Calculated properties

Within HSE06 + spin-orbit coupling, hole transport in Y2HfO5 [#63] is found to have a Seebeck coefficient α for a doping density of 1e+18/cm³ at 600 K of 741 uV/K, a Seebeck coefficient α for a doping density of 1e+19/cm³ at 600 K of 543 uV/K, a Seebeck coefficient α for a doping density of 1e+20/cm³ at 600 K of 346 uV/K and a Seebeck coefficient α for a doping density of 1e+21/cm³ at 600 K of 160 uV/K. Within PET-OMAD-S (machine-learned potential), LaCuRhGe2 [#119] is found to have a lowest optical phonon frequency at Γ (imaginary shown as negative) of 65.67 cm^-1. Li4AgGaAl2 [#115] was studied in r2SCAN, where its imaginary part of the interband dielectric function at 0.5 eV equals 64, its imaginary part of the interband dielectric function at 0.75 eV equals 33, its imaginary part of the interband dielectric function at 1 eV equals 18, its imaginary part of the interband dielectric function at 1.25 eV equals 14, its imaginary part of the interband dielectric function at 1.5 eV equals 8.3 and its imaginary part of the interband dielectric function at 2 eV equals 7.7. The (11-1) surface of Er2Pt9Ga3 [C2/c] was studied in r2SCAN, where its γ_surf equals 1.66 J/m2. La2AcPuO8 [#10] was studied in r2SCAN, where its absolute local spin moment on Pu including SOC equals 1.03 μB and its total spin magnetization with SOC equals 0.94 μB per formula unit. Within G0W0 with spin-orbit coupling, Cd2SnSiAs4 [I-4] is found to have a theoretical E_gap of 0.75 eV. Within r2SCAN + spin-orbit coupling, NaCrSe2 [#166] is found to have an orbital moment μ_L of Se for spins parallel to the a axis of 0.003 μB. Rh substituting for Mo in scheelite-type SrMoO4 [I41/a] (12.5% Rh) was studied in r2SCAN+rVV10, where its theoretical ε(lowest unoccupied) − ε(highest occupied) equals 0.371 eV. Within HSE06, CsCeF6 [P42/m] is found to have a theoretical E_g (direct) of 2.64 eV. Within r2SCAN, Cu2ZnSiS2Te2 [#5] ((001) in-plane biaxial strain of +1.5%, no out-of-plane cell relaxation) is found to have a lowest optical phonon frequency at Γ (imaginary shown as negative) of 69.25 cm^-1. WMoN [#129] was studied in PBEsol, where its mean density of states in a window of roughly ±0.2 eV centred on E_F equals 0.408 states/eV per atom, its direction-averaged Drude plasma frequency equals 6.742 eV, its free-carrier plasma energy in the ab plane equals 7.852 eV, its intraband plasma frequency ω_p (E ∥ c) equals 3.617 eV, its direction-averaged ρλ equals 7.921 10⁻¹⁶ Ω m² and its ρλ perpendicular to the c-axis equals 5.923 10⁻¹⁶ Ω m². Within r2SCAN, a (111)-oriented surface of Co2MnSn [#225] (terminated by half a layer of Mn, with Co beneath) is found to have a γ_surf of 2.20 J/m2. Within HSE06, ScAg5 [C2/m] is found to have a ΔH_f of -0.10 eV atom⁻¹. Within HSE12s, La2AlInO6 [#148] (at the lattice parameters of La2ScAlO6) is found to have a strong optical absorption onset E_onset at 10 μm⁻¹ of 6.800 eV, a reflectivity at 589 nm of 11.13 %, a n(589 nm) of 2.001, a k at 589 nm of 0.000, a n(193 nm) of 2.552 and a k at 193 nm of 0.000. Within HSE03+SOC, Rb2TeSeS4 [#1] (uniaxial [001] strain of +2.4%) is found to have a theoretical E_gap of 1.82 eV. La2Hf3O9 [#197] was studied in OFR2 (remark: doubtful: it includes the strain energy of another functional's geometry), where its ΔH_f equals -3.52 eV atom⁻¹. Sr2CoRhIn4 [#38] was studied in r2SCAN (remark: metallic, and in good metals electrons carry most of the heat), where its ratio of bulk modulus to shear modulus equals 1.83, its longitudinal wave speed c_L equals 3.49 km/s, its shear-wave speed c_s equals 1.96 km/s, its average sound velocity equals 2.19 km/s, its θ_D equals 224 K and its glass limit of κ_lat equals 0.49 W/(m·K). NiWSb2 [P63/mmc] was studied in HSE12s, where its V/N equals 18.2 Å³ per atom. Within r2SCAN+rVV10, La8IrAs3Te4 [#166] is found to have a modulus of rigidity of 32.9 GPa, an elastic modulus of 83.7 GPa, a lateral contraction ratio ν of 0.27, a crystal density of 6.73 g/cm3, a bulk modulus B of 60.7 GPa and an A_U of 1.1. Negative charge carriers (e⁻) in Mg3PN [#127] was studied in r2SCAN + spin-orbit coupling, where its max. power factor/τ (Seebeck magnitude ≥ 100 μV/K, T = 300 K) equals 6.1 ×10¹⁰ W/(m K² s), its max. power factor/τ (Seebeck magnitude ≥ 100 μV/K, T = 600 K) equals 23 ×10¹⁰ W/(m K² s) and its max. power factor/τ (Seebeck magnitude ≥ 100 μV/K, T = 900 K) equals 53 ×10¹⁰ W/(m K² s). Within r2SCAN, Sc5Ga4 [#12] is found to have a bulk modulus B_0 of 79 GPa. Within PBEsol, perovskite LaScO3 (+0.8% equibiaxial strain in (001)) is found to have an energy relative to the unstrained structure of 1.358 meV/atom and an average in-plane stress (tensile positive) of 2.061 GPa. Within HSE06, (NS2)(AsF6) [#12] is found to have a theoretical E_gap of 3.32 eV. Ti2AuB2 [#65] was studied in r2SCAN, where its main component V_zz of the EFG tensor at Ti equals -0.98 ×10²¹ V/m², its Ti-site field-gradient asymmetry parameter equals 1, its modulus of the titanium nuclear quadrupole coupling e²Qq/h equals 5.84 MHz, its highest NQR transition frequency for Ti equals 1.12 MHz and its main component V_zz of the EFG tensor at B equals 0.61 ×10²¹ V/m². Within r2SCAN, HfIrCu [#63] is found to have an ε_1 at 633 nm of -2.5 and an imaginary part of the dielectric constant at a wavelength of 633 nm of 20. Within r2SCAN+U+rVV10, Rb3MnBr5 [#140] is found to have a T_N of 1.2 K, a magnetic transition temperature from mean-field theory (MFT) of 1.7 K, a Curie-Weiss temperature θ_CW of -1.7 K, a bandwidth of spin-wave excitations of 0.18 meV, a spin-wave velocity along the fastest direction of 0.15 km/s and a lowest magnon propagation speed of 0.08 km/s. Sr16PaRuTa6O24N8 [#1] was studied in r2SCAN, where its V/N equals 15.0 Å³ per atom. Rb2CeNpS6 [#225] was studied in r2SCAN+rVV10, where its absolute local spin moment on Np including SOC equals 1.41 μB. Within r2SCAN+rVV10 with HSE06 band edges, a film of iron monosilicide (100) on Cu2HgSiTe4 (001) is found to have a valence band offset of FeSi with respect to Cu2HgSiTe4 of -0.26 eV and a conduction band offset of FeSi with respect to Cu2HgSiTe4 of 0.50 eV. Within r2SCAN, Mg3Si9B36C [#160] is found to have a root-mean-square displacement of Mg along one axis at 298 K of 0.165 Å, a root-mean-square displacement of Si along one axis at 298 K of 0.060 Å, a root-mean-square displacement of B along one axis at 298 K of 0.060 Å and a root-mean-square displacement of C along one axis at 298 K of 0.054 Å. Within r2SCAN, Sr2Ga2SiO7 [#4] is found to have an electron Fröhlich parameter α_e of 2.34, an electron polaron binding energy E_p of 131 meV, an e⁻ polaron eff. mass of 0.67 m₀, a dimensionless Fröhlich hole–phonon coupling constant of 9.47 and an average ħω_LO of 54 meV. Within r2SCAN+rVV10, the (100) surface of PON [Cc] is found to have a γ_surf of 1.45 J/m2.